Q: What does PET-OMAD-S (machine-learned potential) give for the calcium copper selenide CaCu2Se2 [P-3m1]?
A: The polycrystalline shear modulus in the Voigt-Reuss-Hill approximation is 17.62 GPa, the E_VRH is 48.74 GPa, the C11 is 121.7 GPa, the C12 is 50.73 GPa, the C13 is 41.88 GPa and the C33 is 114.8 GPa.

Q: What does GGA-PBEsol give for scheelite-type potassium tetraoxotechnetate(VII) [I41/a]?
A: The polycrystalline shear modulus in the Voigt-Reuss-Hill approximation is 11.78 GPa, the E_VRH is 30.07 GPa, the C11 is 35.67 GPa, the C12 is 16.24 GPa and the C13 is 15.65 GPa.

Task: estimate the MACE-MPA-0 (machine-learned potential) result for Hg2Sn2SeTe3 [C2/m].
Answer: polycrystalline shear modulus in the Voigt-Reuss-Hill approximation 12.32 GPa, E_VRH 33.26 GPa, VRH Poisson's ratio 0.349, aggregate compressional wave velocity VP 2.632 km s⁻¹, isotropic aggregate VS 1.266 km s⁻¹ and Debye temperature (elastic) 136.8 K

Task: estimate the PET-MAD-S 1.6+D3(BJ) (machine-learned potential) result for magnesium hexafluorostannate [Fm-3m].
Answer: polycrystalline shear modulus in the Voigt-Reuss-Hill approximation 40.97 GPa, E_VRH 105.4 GPa, C11 202.5 GPa, C12 22.26 GPa, C44 22.63 GPa and VRH Poisson's ratio 0.287

Task: estimate the PET-OMAD-S (machine-learned potential) result for SnAs [P63/mmc].
Answer: polycrystalline shear modulus in the Voigt-Reuss-Hill approximation 30.28 GPa, E_VRH 78.86 GPa, C11 89.09 GPa, C12 50.06 GPa, C13 47.17 GPa and C33 140.7 GPa

Q: What does MACE-MPA-0 (machine-learned potential) give for LuTiSn intermetallic [P4/nmm]?
A: The polycrystalline shear modulus in the Voigt-Reuss-Hill approximation is 37.53 GPa, the E_VRH is 96.45 GPa, the C11 is 114.0 GPa, the C12 is 69.74 GPa, the C13 is 41.33 GPa and the C33 is 139.8 GPa.

Q: What does GGA-PBEsol give for In7P4As3 [R3m]?
A: The polycrystalline shear modulus in the Voigt-Reuss-Hill approximation is 29.33 GPa, the E_VRH is 75.89 GPa, the C11 is 106.7 GPa, the C12 is 42.10 GPa, the C13 is 35.03 GPa and the C33 is 113.9 GPa.

Task: estimate the MACE-MPA-0 (machine-learned potential) result for the zirconium lead oxide Zr2PbO2 [I4/mmm].
Answer: polycrystalline shear modulus in the Voigt-Reuss-Hill approximation 31.48 GPa, E_VRH 85.48 GPa, C11 169.1 GPa, C12 100.9 GPa, C13 81.54 GPa and C33 96.92 GPa

Task: estimate the MACE-MPA-0 (machine-learned potential) result for Ti2CrPt9 intermetallic [P4/mmm].
Answer: polycrystalline shear modulus in the Voigt-Reuss-Hill approximation 106.8 GPa, E_VRH 279.7 GPa, C11 358.9 GPa, C12 186.1 GPa, C13 186.8 GPa and C33 354.4 GPa

Q: What does PET-MAD-S 1.6 (machine-learned potential) give for Ba2PdGa2 [C2/m]?
A: The polycrystalline shear modulus in the Voigt-Reuss-Hill approximation is 12.14 GPa, the E_VRH is 32.54 GPa, the VRH Poisson's ratio is 0.340, the aggregate compressional wave velocity VP is 2.917 km s⁻¹, the isotropic aggregate VS is 1.436 km s⁻¹ and the Debye temperature (elastic) is 155.6 K.

Task: estimate the PET-OMAD-S (machine-learned potential) result for Mo4ZnGeC2 [P-6m2].
Answer: polycrystalline shear modulus in the Voigt-Reuss-Hill approximation 84.89 GPa, E_VRH 221.1 GPa, C11 281.8 GPa, C12 123.7 GPa, C13 150.5 GPa and C33 265.8 GPa

Task: estimate the MACE-MPA-0 (machine-learned potential) result for Y2BiO2 [I4/mmm].
Answer: polycrystalline shear modulus in the Voigt-Reuss-Hill approximation 26.59 GPa, E_VRH 70.47 GPa, C11 109.7 GPa, C12 68.91 GPa, C13 36.77 GPa and C33 105.9 GPa